Computed values

| Compound | Space group | System | Method | Remark | Result |
|---|---|---|---|---|---|
| 27R-SiC | - | Ti<sub>Si</sub>, Wyckoff position 3a at (0, 0, 0.3), chemical potentials most favourable to the defect | r2SCAN with HSE06 band edges | - | defect formation energy ΔH<sub>D</sub>,q (q = 0, E<sub>F</sub> = E<sub>V</sub>) 2.24 eV; defect formation energy ΔH<sub>D</sub>,q (q = -1, E<sub>F</sub> = E<sub>V</sub>) 5.41 eV; defect formation energy ΔH<sub>D</sub>,q (q = -2, E<sub>F</sub> = E<sub>V</sub>) 8.95 eV |
| Mg2GeSe4 | Pnma | Ge vacancy, in the growth that favours it most | r2SCAN with HSE06 band edges | further charges may be stable | defect formation energy ΔH<sub>D</sub>,q (q = -4, E<sub>F</sub> = E<sub>V</sub>) 10.34 eV |
| 4H-AlN | P6<sub>3</sub>mc | Al<sub>i</sub>, Δμ at the growth limit of lowest defect ΔH<sub>f</sub> | r2SCAN with HSE06 band edges | further charges may be stable | defect formation energy ΔH<sub>D</sub>,q (q = +3, E<sub>F</sub> = E<sub>V</sub>) -3.26 eV; defect formation energy ΔH<sub>D</sub>,q (q = +1, E<sub>F</sub> = E<sub>V</sub>) 4.91 eV |
| trigonal Bi<sub>2</sub>Mg<sub>2</sub>Ca | P-3m1 | Mg<sub>i</sub>, Δμ at the growth limit of lowest defect ΔH<sub>f</sub> | r2SCAN+rVV10 with HSE06 band edges | further charges may be stable | defect formation energy ΔH<sub>D</sub>,q (q = +2, E<sub>F</sub> = E<sub>V</sub>) 0.27 eV; defect formation energy ΔH<sub>D</sub>,q (q = +1, E<sub>F</sub> = E<sub>V</sub>) 0.72 eV; defect formation energy ΔH<sub>D</sub>,q (q = 0, E<sub>F</sub> = E<sub>V</sub>) 1.44 eV |
| Ba2HfSe2S2 | I4/mmm | F on Se's site, in the growth that favours it most | r2SCAN+rVV10 with HSE06 band edges | - | defect formation energy ΔH<sub>D</sub>,q (q = +1, E<sub>F</sub> = E<sub>V</sub>) -0.98 eV; defect formation energy ΔH<sub>D</sub>,q (q = 0, E<sub>F</sub> = E<sub>V</sub>) 0.41 eV |
| Sr5Ti2N6 | C2/c | Li on Sr's site, site 8f at 0.04 0.24 0.0, in the growth that favours it most | r2SCAN with HSE06 band edges | further charges may be stable | defect formation energy ΔH<sub>D</sub>,q (q = 0, E<sub>F</sub> = E<sub>V</sub>) 2.52 eV; defect formation energy ΔH<sub>D</sub>,q (q = -1, E<sub>F</sub> = E<sub>V</sub>) 2.97 eV |
| monoclinic Mo<sub>4</sub>Y<sub>2</sub>O<sub>15</sub> | P2<sub>1</sub>/c | O<sub>i</sub>, Δμ at the growth limit of lowest defect ΔH<sub>f</sub> | r2SCAN with HSE06 band edges | - | defect formation energy ΔH<sub>D</sub>,q (q = 0, E<sub>F</sub> = E<sub>V</sub>) 2.17 eV; defect formation energy ΔH<sub>D</sub>,q (q = -1, E<sub>F</sub> = E<sub>V</sub>) 4.86 eV; defect formation energy ΔH<sub>D</sub>,q (q = -2, E<sub>F</sub> = E<sub>V</sub>) 8.20 eV |
| tetragonal Ca<sub>2</sub>Ge<sub>7</sub>O<sub>16</sub> | P-4b2 | vanadium atom occupying a Ge lattice site, 4g position, fractional coordinates 0.37, 0.87, 0, growth environment where the defect forms most readily | r2SCAN with HSE06 band edges | - | defect formation energy ΔH<sub>D</sub>,q (q = +1, E<sub>F</sub> = E<sub>V</sub>) -1.85 eV; defect formation energy ΔH<sub>D</sub>,q (q = -1, E<sub>F</sub> = E<sub>V</sub>) 4.33 eV |
| tetragonal Al<sub>3</sub>CuP<sub>2</sub>Se<sub>2</sub> | P-4m2 | Co<sub>Cu</sub>, Δμ at the growth limit of lowest defect ΔH<sub>f</sub> | r2SCAN with HSE06 band edges | further charges may be stable | defect formation energy ΔH<sub>D</sub>,q (q = +1, E<sub>F</sub> = E<sub>V</sub>) 0.23 eV; defect formation energy ΔH<sub>D</sub>,q (q = 0, E<sub>F</sub> = E<sub>V</sub>) 1.28 eV |
| zinc-blende ZnS | - | V<sub>S</sub>, Δμ at the growth limit of lowest defect ΔH<sub>f</sub> | r2SCAN with HSE06 band edges | - | defect formation energy ΔH<sub>D</sub>,q (q = +2, E<sub>F</sub> = E<sub>V</sub>) -1.13 eV; defect formation energy ΔH<sub>D</sub>,q (q = +1, E<sub>F</sub> = E<sub>V</sub>) 0.86 eV; defect formation energy ΔH<sub>D</sub>,q (q = 0, E<sub>F</sub> = E<sub>V</sub>) 2.17 eV; defect formation energy ΔH<sub>D</sub>,q (q = -1, E<sub>F</sub> = E<sub>V</sub>) 5.10 eV; defect formation energy ΔH<sub>D</sub>,q (q = -2, E<sub>F</sub> = E<sub>V</sub>) 8.14 eV; defect formation energy ΔH<sub>D</sub>,q (q = -3, E<sub>F</sub> = E<sub>V</sub>) 12.50 eV |
| orthorhombic Ga<sub>2</sub>GeO<sub>5</sub> | Cmcm | Sb<sub>Ge</sub>, Δμ at the growth limit of lowest defect ΔH<sub>f</sub> | r2SCAN with HSE06 band edges | further charges may be stable | defect formation energy ΔH<sub>D</sub>,q (q = +1, E<sub>F</sub> = E<sub>V</sub>) -2.69 eV; defect formation energy ΔH<sub>D</sub>,q (q = -1, E<sub>F</sub> = E<sub>V</sub>) 5.82 eV |
| monoclinic Y<sub>3</sub>LaO<sub>6</sub> | C2 | Zr<sub>La</sub>, Wyckoff position 2a at (0, 0, 0), chemical potentials most favourable to the defect | r2SCAN with HSE06 band edges | further charges may be stable | defect formation energy ΔH<sub>D</sub>,q (q = +1, E<sub>F</sub> = E<sub>V</sub>) -4.04 eV; defect formation energy ΔH<sub>D</sub>,q (q = -1, E<sub>F</sub> = E<sub>V</sub>) 5.86 eV |
| SrMgF4 | Cmc21 | Al on Mg's site, in the growth that favours it most | r2SCAN with HSE06 band edges | - | defect formation energy ΔH<sub>D</sub>,q (q = +1, E<sub>F</sub> = E<sub>V</sub>) -6.75 eV; defect formation energy ΔH<sub>D</sub>,q (q = -1, E<sub>F</sub> = E<sub>V</sub>) 10.21 eV |
| orthorhombic ZrCa<sub>2</sub>O<sub>4</sub> | Pbam | Li<sub>Ca</sub>, Δμ at the growth limit of lowest defect ΔH<sub>f</sub> | r2SCAN with HSE06 band edges | further charges may be stable | defect formation energy ΔH<sub>D</sub>,q (q = +1, E<sub>F</sub> = E<sub>V</sub>) 2.10 eV; defect formation energy ΔH<sub>D</sub>,q (q = 0, E<sub>F</sub> = E<sub>V</sub>) 2.00 eV; defect formation energy ΔH<sub>D</sub>,q (q = -1, E<sub>F</sub> = E<sub>V</sub>) 2.92 eV |
| monoclinic Al<sub>2</sub>Se<sub>3</sub> | Cc | F<sub>Se</sub>, Wyckoff position 4a at (0.2, 0.09, 0.63), chemical potentials most favourable to the defect | r2SCAN with HSE06 band edges | - | defect formation energy ΔH<sub>D</sub>,q (q = +1, E<sub>F</sub> = E<sub>V</sub>) -0.31 eV; defect formation energy ΔH<sub>D</sub>,q (q = 0, E<sub>F</sub> = E<sub>V</sub>) 1.50 eV; defect formation energy ΔH<sub>D</sub>,q (q = -1, E<sub>F</sub> = E<sub>V</sub>) 3.43 eV; defect formation energy ΔH<sub>D</sub>,q (q = -2, E<sub>F</sub> = E<sub>V</sub>) 6.82 eV |
| tetragonal HoAsO<sub>4</sub> | I4<sub>1</sub>/amd | As<sub>i</sub>, Δμ at the growth limit of lowest defect ΔH<sub>f</sub> | r2SCAN with HSE06 band edges | - | defect formation energy ΔH<sub>D</sub>,q (q = -1, E<sub>F</sub> = E<sub>V</sub>) 9.71 eV |
| Al2SiO5 | Pnnm | Si vacancy, in the growth that favours it most | r2SCAN with HSE06 band edges | further charges may be stable | defect formation energy ΔH<sub>D</sub>,q (q = -4, E<sub>F</sub> = E<sub>V</sub>) 22.49 eV |
| cubic Zn<sub>3</sub>Ca<sub>3</sub>Te<sub>2</sub>O<sub>12</sub> | Ia-3d | H<sub>i</sub>, Δμ at the growth limit of lowest defect ΔH<sub>f</sub> | r2SCAN with HSE06 band edges | - | defect formation energy ΔH<sub>D</sub>,q (q = +1, E<sub>F</sub> = E<sub>V</sub>) -2.01 eV; defect formation energy ΔH<sub>D</sub>,q (q = -1, E<sub>F</sub> = E<sub>V</sub>) 5.40 eV |
| monoclinic InBiS<sub>3</sub> | P2<sub>1</sub>/m | S<sub>In</sub>, Δμ at the growth limit of lowest defect ΔH<sub>f</sub> | r2SCAN+rVV10 with HSE06 band edges | - | defect formation energy ΔH<sub>D</sub>,q (q = +1, E<sub>F</sub> = E<sub>V</sub>) 0.76 eV; defect formation energy ΔH<sub>D</sub>,q (q = 0, E<sub>F</sub> = E<sub>V</sub>) 1.55 eV; defect formation energy ΔH<sub>D</sub>,q (q = -1, E<sub>F</sub> = E<sub>V</sub>) 2.60 eV |
| tetragonal Sc<sub>2</sub>TeO<sub>6</sub> | P4<sub>2</sub>/mnm | C<sub>O</sub>, Wyckoff 4f, x = 0.29, y = 0.29, z = 0, most favourable chemical potentials for this defect | r2SCAN with HSE06 band edges | further charges may be stable | defect formation energy ΔH<sub>D</sub>,q (q = 0, E<sub>F</sub> = E<sub>V</sub>) 7.71 eV; defect formation energy ΔH<sub>D</sub>,q (q = -1, E<sub>F</sub> = E<sub>V</sub>) 10.01 eV |
| trigonal SnCu<sub>2</sub>BaS<sub>4</sub> | P3<sub>1</sub>21 | V<sub>S</sub>, Wyckoff position 6c at (0.06, 0.56, 0.05), growth conditions giving the defect its lowest formation energy | r2SCAN with HSE06 band edges | further charges may be stable | defect formation energy ΔH<sub>D</sub>,q (q = 0, E<sub>F</sub> = E<sub>V</sub>) 0.90 eV |
| 1T-HfSe<sub>2</sub> | P-3m1 | Sc<sub>Hf</sub>, Δμ at the growth limit of lowest defect ΔH<sub>f</sub> | r2SCAN+rVV10 with HSE06 band edges | - | defect formation energy ΔH<sub>D</sub>,q (q = 0, E<sub>F</sub> = E<sub>V</sub>) 0.54 eV; defect formation energy ΔH<sub>D</sub>,q (q = -1, E<sub>F</sub> = E<sub>V</sub>) 0.55 eV |
| monoclinic Bi<sub>5</sub>O<sub>10</sub>N | P2<sub>1</sub>/c | Pb<sub>Bi</sub>, Wyckoff 4e, x = 0.3, y = 0.56, z = 0.41, equilibrated with the competing phases the compound would decompose into | r2SCAN with HSE06 band edges | - | defect formation energy ΔH<sub>D</sub>,q (q = +2, E<sub>F</sub> = E<sub>V</sub>) -0.36 eV; defect formation energy ΔH<sub>D</sub>,q (q = -1, E<sub>F</sub> = E<sub>V</sub>) 1.96 eV |
| AgAl3As2Te2 | P-4m2 | Tb on Ag's site, in the growth that favours it most | r2SCAN+rVV10 with HSE06 band edges | further charges may be stable | defect formation energy ΔH<sub>D</sub>,q (q = +2, E<sub>F</sub> = E<sub>V</sub>) 0.90 eV; defect formation energy ΔH<sub>D</sub>,q (q = +1, E<sub>F</sub> = E<sub>V</sub>) 1.84 eV |
| monoclinic WCaSr<sub>2</sub>O<sub>6</sub> | P2<sub>1</sub>/c | H<sub>i</sub>, Δμ at the growth limit of lowest defect ΔH<sub>f</sub> | r2SCAN with HSE06 band edges | further charges may be stable | defect formation energy ΔH<sub>D</sub>,q (q = +1, E<sub>F</sub> = E<sub>V</sub>) -2.04 eV; defect formation energy ΔH<sub>D</sub>,q (q = 0, E<sub>F</sub> = E<sub>V</sub>) 1.76 eV; defect formation energy ΔH<sub>D</sub>,q (q = -1, E<sub>F</sub> = E<sub>V</sub>) 6.62 eV |
| As2Se2S | C2/m | S on As's site, site 4i at 0.11 0 0.42, in the growth that favours it most | r2SCAN+rVV10 with HSE06 band edges | further charges may be stable | defect formation energy ΔH<sub>D</sub>,q (q = +1, E<sub>F</sub> = E<sub>V</sub>) 0.72 eV; defect formation energy ΔH<sub>D</sub>,q (q = 0, E<sub>F</sub> = E<sub>V</sub>) 1.04 eV; defect formation energy ΔH<sub>D</sub>,q (q = -1, E<sub>F</sub> = E<sub>V</sub>) 1.17 eV; defect formation energy ΔH<sub>D</sub>,q (q = -2, E<sub>F</sub> = E<sub>V</sub>) 2.19 eV; defect formation energy ΔH<sub>D</sub>,q (q = -3, E<sub>F</sub> = E<sub>V</sub>) 2.62 eV |
| celestine (SrSO<sub>4</sub>) | - | Tm<sub>Sr</sub>, Δμ at the growth limit of lowest defect ΔH<sub>f</sub> | r2SCAN with HSE06 band edges | - | defect formation energy ΔH<sub>D</sub>,q (q = +1, E<sub>F</sub> = E<sub>V</sub>) -2.72 eV; defect formation energy ΔH<sub>D</sub>,q (q = -1, E<sub>F</sub> = E<sub>V</sub>) 7.25 eV; defect formation energy ΔH<sub>D</sub>,q (q = -2, E<sub>F</sub> = E<sub>V</sub>) 13.85 eV; defect formation energy ΔH<sub>D</sub>,q (q = -3, E<sub>F</sub> = E<sub>V</sub>) 19.49 eV |
| orthorhombic ordered Mg<sub>0.25</sub>Cd<sub>0.75</sub>O | Pmmm | Al<sub>Mg</sub>, Δμ at the growth limit of lowest defect ΔH<sub>f</sub> | r2SCAN with HSE06 band edges | further charges may be stable | defect formation energy ΔH<sub>D</sub>,q (q = +1, E<sub>F</sub> = E<sub>V</sub>) -1.28 eV; defect formation energy ΔH<sub>D</sub>,q (q = 0, E<sub>F</sub> = E<sub>V</sub>) 0.01 eV |
| monoclinic PdNa<sub>2</sub>P<sub>2</sub>O<sub>7</sub> | C2/c | H<sub>i</sub>, Δμ at the growth limit of lowest defect ΔH<sub>f</sub> | r2SCAN with HSE06 band edges | - | defect formation energy ΔH<sub>D</sub>,q (q = +1, E<sub>F</sub> = E<sub>V</sub>) -0.44 eV; defect formation energy ΔH<sub>D</sub>,q (q = 0, E<sub>F</sub> = E<sub>V</sub>) 1.94 eV; defect formation energy ΔH<sub>D</sub>,q (q = -1, E<sub>F</sub> = E<sub>V</sub>) 4.68 eV |
| monoclinic TaLaBa<sub>2</sub>O<sub>6</sub> | C2/m | H<sub>i</sub>, Δμ at the growth limit of lowest defect ΔH<sub>f</sub> | r2SCAN with HSE06 band edges | - | defect formation energy ΔH<sub>D</sub>,q (q = +1, E<sub>F</sub> = E<sub>V</sub>) -1.76 eV; defect formation energy ΔH<sub>D</sub>,q (q = -1, E<sub>F</sub> = E<sub>V</sub>) 5.84 eV |
| rhombohedral W<sub>2</sub>Zn<sub>2</sub>SrBa<sub>3</sub>O<sub>12</sub> | R3m | V<sub>O</sub>, Wyckoff position 9b at (0.17, 0.83, 0.08), most favourable chemical potential limit for the defect | r2SCAN with HSE06 band edges | further charges may be stable | defect formation energy ΔH<sub>D</sub>,q (q = +2, E<sub>F</sub> = E<sub>V</sub>) -4.87 eV; defect formation energy ΔH<sub>D</sub>,q (q = +1, E<sub>F</sub> = E<sub>V</sub>) -1.22 eV; defect formation energy ΔH<sub>D</sub>,q (q = 0, E<sub>F</sub> = E<sub>V</sub>) 2.34 eV |
| orthorhombic ordered Sr<sub>0.75</sub>Ca<sub>0.25</sub>O | Cmmm | Li<sub>Ca</sub>, Δμ at the growth limit of lowest defect ΔH<sub>f</sub> | r2SCAN with HSE06 band edges | - | defect formation energy ΔH<sub>D</sub>,q (q = +2, E<sub>F</sub> = E<sub>V</sub>) 1.34 eV; defect formation energy ΔH<sub>D</sub>,q (q = 0, E<sub>F</sub> = E<sub>V</sub>) 1.70 eV; defect formation energy ΔH<sub>D</sub>,q (q = -1, E<sub>F</sub> = E<sub>V</sub>) 2.62 eV |